DFT results

When NbZr2SiC4 [P3m1] is calculated with HSE, the volume of the unit cell (8 atoms) is 113.4 Å³.
When PbZnSeTe [P3m1] is calculated with WC, the unit cell volume (4 atoms) is 134.5 Å³.
When Ti3NiAgAl [I4/mmm] is calculated with r²SCAN, the unit cell volume is 371.1 Å³ and the number of formula units Z is 4.
When La2NbAsO8 [I-4m2] is calculated with HISS, the unit cell volume (24 atoms) is 374.4 Å³.
We ran PBE+D3 on Zn2STe [R3m] and found that its unit cell volume (hexagonal axes) is 288.7 Å³, its number of formula units Z is 3 and its volume per atom is 24.06 Å³.
When L11 PtCu [R-3m] is calculated with LDA, the volume of the unit cell (hexagonal axes, Z = 3) is 78.89 Å³.
We ran r²SCAN on magnesium oxide [Fm-3m] and found that its volume of the unit cell is 74.32 Å³, its number of atoms in the cell is 8 and its volume per atom is 9.290 Å³.
When PdBe5 [F-43m] is calculated with r²SCAN, the volume of the conventional unit cell is 213.4 Å³ and the number of atoms in the cell is 24.
We ran r²SCAN0 on Mg8TaO3(SO4)7F [Cm] and found that its cell volume is 1079 Å³, its number of formula units Z is 2 and its volume per atom is 11.24 Å³.
When rutile zinc fluoride is calculated with r²SCAN, the unit-cell volume is 69.16 Å³ and the number of atoms in the cell is 6.
We ran r²SCAN on Eu3TiO6 [Cmc21] and found that its cell volume V (40 atoms) is 596.0 Å³.
We ran MACE-MPA-0 (machine-learned potential) on MnFeGe [Pmmn] and found that its volume of the unit cell is 80.15 Å³, its number of atoms in the cell is 6 and its volume per atom is 13.36 Å³.